Calculations on germanium incorporated on the antimony sublattice (site 4 of 7) in InGa5AlSb7 in Cm, No. 8 (1 out of 21) with mBEEF (remark: doubtful: it includes the strain energy of another functional's geometry) yield an energy of substitution of 0.63 eV.
Calculations on S4Br2O15 in P1 with r2SCAN+rVV10 yield a [10−1] hole mass of 7.6 mₑ.
Calculations on LaIrCo2 in C2/m, No. 12 with SevenNet-0 (machine-learned potential) yield a lowest Γ-point phonon frequency excluding acoustic modes (imaginary reported as negative) of 55.48 cm-1.
With DFT-HSE06, we obtain for HfTi2VSi8 in P1, No. 1 an average DOS within approximately ±0.4 eV of the Fermi level of 0.265 states/eV per atom.